Computed values

With r2SCAN+rVV10, we obtain for the 237Np Mössbauer spectrum of Rb3Ba2NpTe6 (C2/m) a Np isomer shift δ (vs. NpAl2) of 0.00 mm/s.

With DFT (r2SCAN), we obtain for the 237Np Mössbauer spectrum of CsMnNpCl6 (Imma) a Np isomer shift δ (vs. NpAl2) of 30 mm/s.

Calculations on the 237Np Mössbauer spectrum of Ag2NpO4 (C2/m) with DFT (r2SCAN) yield a Np isomer shift δ (vs. NpAl2) of -52 mm/s.

Calculations on the 237Np Mössbauer spectrum of Pb2NiNpO8 (Cmmm) with DFT (r2SCAN) yield a Np isomer shift δ (vs. NpAl2) of -60 mm/s.